Simulation summary

Within r²SCAN+rVV10, ZrCu8In3 (R3m) is found to have a conventional cell volume (hexagonal axes, Z = 3) of 519.1 Å³.
tetragonal Zr2TiNi (P4/mmm, No. 123) was studied in r²SCAN+rVV10, where its conventional cell volume (4 atoms) equals 71.81 Å³.
Within CHGNet 0.3.0 (machine-learned potential), Cr3SnN (R-3m) is found to have a conventional cell volume (hexagonal axes) of 182.1 Å³ and a number of formula units Z of 3.
orthorhombic Rh6NiAl5 (Cmmm, No. 65) was studied in DFT (PBEsol), where its conventional cell volume (24 atoms) equals 310.9 Å³.
hexagonal Na3Ba3Sb2Bi (P-62m, No. 189) was studied in DFT (PBEsol), where its conventional cell volume (9 atoms) equals 312.1 Å³.
Within HISS+SOC, monoclinic Na2ThSnS4 (P2/m, No. 10) is found to have a conventional cell volume (Z = 1) of 196.5 Å³ and a volume per atom of 24.56 Å³.
Within DFT (PBEsol), cubic SrTiF6 (Fm-3m, No. 225) is found to have a conventional cell volume of 623.5 Å³ and a number of atoms in the cell of 32.
cubic PtPb2 (Fm-3m, No. 225) was studied in r2SCAN meta-GGA, where its conventional cell volume equals 308.3 Å³ and its number of atoms in the cell equals 12.
Within DFT (PBE), PbSnSeTe (P4/mmm) is found to have a conventional cell volume of 128.8 Å³, a number of formula units Z of 1 and a volume per atom of 32.19 Å³.
NaSr2O6I (Fm-3m) was studied in r²SCANh+SOC, where its conventional cell volume equals 528.3 Å³, its number of atoms in the cell equals 40 and its volume per atom equals 13.21 Å³.
monoclinic BaCaLaNbO6 (Cm, No. 8) was studied in r2SCAN meta-GGA, where its conventional cell volume (20 atoms) equals 303.9 Å³.
orthorhombic TaNb2MoCo2 (Fmm2, No. 42) was studied in GAM, where its conventional cell volume equals 363.4 Å³, its number of atoms in the cell equals 24 and its volume per atom equals 15.14 Å³.
Within r²SCAN+rVV10, cubic Yb4Bi3 (I-43d, No. 220) is found to have a conventional cell volume of 838.3 Å³ and a number of atoms in the cell of 28.
monoclinic Pb2FeO3Cl (P2/m, No. 10) was studied in PBE+U, where its conventional cell volume equals 266.3 Å³ and its number of formula units Z equals 2.
orthorhombic ZrO(C2O4) (Pnma, No. 62) was studied in r²SCAN+rVV10, where its conventional cell volume (32 atoms) equals 321.9 Å³ and its volume per atom equals 10.06 Å³.
Within r²SCAN+rVV10, orthorhombic SiF2 (Pnma, No. 62) is found to have a conventional cell volume of 169.2 Å³ and a number of atoms in the cell of 12.
Within SevenNet-l3i5 (machine-learned potential), triclinic La2NiSiO6 (P-1, No. 2) is found to have a conventional cell volume (10 atoms) of 113.9 Å³.
Within DFT (PBEsol), cubic ordered Ta3Ge0.5Si0.5 (Pm-3, No. 200) is found to have a conventional cell volume of 132.2 Å³, a number of atoms in the cell of 8 and a volume per atom of 16.53 Å³.
Within r²SCAN+D3(BJ), Y2Ge3N4O3 (P-421m) is found to have a conventional cell volume (24 atoms) of 309.0 Å³ and a volume per atom of 12.87 Å³.
monoclinic Mo2SbS2 (P2_1/m, No. 11) was studied in DFT (PBEsol), where its conventional cell volume equals 184.7 Å³ and its number of atoms in the cell equals 10.
Within r2SCAN meta-GGA, tetragonal CuNbAl2 (P4/mmm, No. 123) is found to have a conventional cell volume (4 atoms) of 58.96 Å³ and a volume per atom of 14.74 Å³.
Within MACE-MPA-0 (machine-learned potential), hexagonal Zr2Rh2GaAl (P-6m2, No. 187) is found to have a conventional cell volume of 102.4 Å³, a number of formula units Z of 1 and a volume per atom of 17.07 Å³.
cubic VCl2 (Fd-3m, No. 227) was studied in r²SCAN+rVV10, where its conventional cell volume (48 atoms) equals 1015 Å³.
monoclinic AlGa3P3As (Pm, No. 6) was studied in r2SCAN meta-GGA, where its conventional cell volume equals 167.3 Å³ and its number of formula units Z equals 1.
orthorhombic BeCu2SnSe4 (Aem2, No. 39) was studied in DFT (PBEsol) (remark: doubtful: it relaxed to a cell whose proportions differ from the given one's by over 8%), where its conventional cell volume equals 682.5 Å³, its number of formula units Z equals 4 and its volume per atom equals 21.33 Å³.
orthorhombic TaMoMn (Imma, No. 74) was studied in DFT (PBEsol), where its conventional cell volume equals 177.3 Å³, its number of formula units Z equals 4 and its volume per atom equals 14.78 Å³.
monoclinic SrCa2YTe4 (P2/m, No. 10) was studied in r2SCAN meta-GGA, where its conventional cell volume (Z = 1) equals 260.3 Å³.
Within MACE-MPA-0 (machine-learned potential), CuO (P42/mmc) is found to have a conventional cell volume (Z = 2) of 44.76 Å³.
Within PET-OMat-S (machine-learned potential), trigonal Ta2MoSi2C5 (P3m1, No. 156) is found to have a conventional cell volume (20 atoms) of 249.5 Å³ and a volume per atom of 12.47 Å³.
rock-salt SrSe (Fm-3m) was studied in DFT (PBEsol), where its conventional cell volume (8 atoms) equals 237.8 Å³.
cubic Sc6ZnAlO2 (Fm-3m, No. 225) was studied in DFT (PBE), where its conventional cell volume equals 671.2 Å³ and its number of atoms in the cell equals 40.
tetragonal NdNiO2 (P4/mmm, No. 123) was studied in DFT (PBEsol), where its conventional cell volume (Z = 1) equals 48.76 Å³.